Calculated properties

We ran PBE on NiAuPb₄ (No. 97) and found that its cell volume (Z = 2) is 295.9 Å³ and its volume per atom is 24.66 Å³.

When Nb3VCr2Co2 (Fmm2) is calculated with r²SCAN+rVV10, the unit cell volume is 436.8 Å³ and the number of atoms in the cell is 32.

We ran PET-OMat-S (machine-learned potential) on InGaSe₂ (No. 125) and found that its cell volume V is 428.9 Å³ and its number of formula units Z is 4.

When Zr₂NbSb (No. 123) is calculated with r2SCAN, the unit-cell volume (4 atoms) is 84.52 Å³.

We ran PBEsol on Rh₃Ga₄Ge₃ (No. 166) and found that its unit cell volume (hexagonal axes) is 967.2 Å³ and its number of atoms in the cell is 60.

We ran HSE06 on Hf2ZnGa5 (Cmmm) and found that its conventional cell volume is 272.6 Å³ and its number of formula units Z is 2.

We ran PET-MAD-S 1.6+D3(BJ) (machine-learned potential) on Li₂PNbS₆ (No. 146) and found that its unit cell volume (hexagonal axes) is 624.5 Å³, its number of atoms in the cell is 30 and its volume per atom is 20.82 Å³.

We ran HSE06 on Rb₂AgFeF₆ (No. 225) and found that its unit cell volume (40 atoms) is 671.6 Å³ and its volume per atom is 16.79 Å³.

When HfIrCo₄ (No. 216) is calculated with HSE06, the cell volume V (Z = 4) is 316.0 Å³ and the volume per atom is 13.17 Å³.

When Ba2In2O5 (C2/m) is calculated with r²SCAN+D3(BJ), the unit-cell volume is 304.9 Å³, the number of atoms in the cell is 18 and the volume per atom is 16.94 Å³.

We ran HSE06+D3(BJ) on C₈H₈Br₄ (No. 14) and found that its conventional cell volume is 525.4 Å³ and its number of formula units Z is 2.

We ran r2SCAN on BaBr₂·2H₂O (No. 129) and found that its unit cell volume is 309.8 Å³ and its number of formula units Z is 2.

We ran LDA on GaSi₂P (No. 122) and found that its cell volume is 314.3 Å³ and its number of atoms in the cell is 16.

We ran PBEsol on CaHfO3 (C2/m) and found that its cell volume V (Z = 4) is 277.2 Å³.

We ran PET-OMat-S (machine-learned potential) on ZrTaNb₂N₄ (No. 99) and found that its cell volume V (Z = 1) is 89.94 Å³.

When Li5CaYbBi3 (I4mm) is calculated with r2SCAN, the unit cell volume (20 atoms) is 463.8 Å³.